Computed values

orthorhombic IrAl6 (Cmcm, #63); DFT-PBEsol; unit cell volume: 437.6 Å³; number of formula units Z: 4
hexagonal Nb4ZnC2As (P-6m2, #187); DFT-PBEsol; unit cell volume (8 atoms): 112.6 Å³
8H-ZnS (P6_3mc, #186); DFT (LDA); unit cell volume: 303.3 Å³; number of formula units Z: 8
hexagonal NaCuGe2Te3 (P6_3mc, #186); HSEsol; unit cell volume: 354.6 Å³; number of atoms in the cell: 14
CoO2 (Fd-3m); r²SCAN+U; unit cell volume (Z = 16): 492.0 Å³
wurtzite AlP (P63mc); DFT-PBE; unit cell volume (4 atoms): 83.54 Å³
hexagonal NaBeSb (P6_3/mmc, #194); MS0; unit cell volume (Z = 2): 139.4 Å³
rhombohedral Li7Ag2N3 (R-3m, #166); DFT-PBE; unit cell volume (hexagonal axes, 36 atoms): 425.9 Å³
W3Mo (Fm-3m); DFT-r2SCAN; unit cell volume: 253.4 Å³; number of atoms in the cell: 16
tetragonal CoPtNi2 (P4mm, #99); MACE-MPA-0 (machine-learned potential); unit cell volume: 49.36 Å³; number of formula units Z: 1
tetragonal SrCaTl14 (P4/mmm, #123); DFT-r2SCAN; unit cell volume: 473.9 Å³; number of atoms in the cell: 16; volume per atom: 29.62 Å³
wurtzite GaN (P63mc); RPBE+D3; unit cell volume: 48.36 Å³; number of atoms in the cell: 4
rhombohedral Ag3Au3GaSb (R3m, #160); MACE-MPA-0 (machine-learned potential); unit cell volume (hexagonal axes, Z = 3): 455.3 Å³
CrNiSi2 (P21); DFT-r2SCAN; unit cell volume: 91.76 Å³; number of atoms in the cell: 8
TiCrO2 (P-3m1); DFT-PBE (remark: doubtful); unit cell volume: 41.24 Å³; number of formula units Z: 1
hexagonal Y2InGaO6 (P-6m2, #187); DFT-PBEsol; unit cell volume: 133.5 Å³; number of formula units Z: 1